Computed values

| Crystal | Symmetry | Theory | Average energy of a set of vacancies [eV] |
|---|---|---|---|
| monoclinic DyPt3Si2 | C2/m, No. 12 | DFT-r2SCAN | 1.01 |
| Sc4NiGe8 | Pmm2 | DFT-r2SCAN | 0.77 |
| tetragonal La3Zn2 | I4/mmm, No. 139 | DFT-r2SCAN | 1.30 |
| C54 TiGe2 | - | DFT-r2SCAN | 1.66 |
| orthorhombic Y2AlSi2 | Immm, No. 71 | DFT-r2SCAN | 2.03 |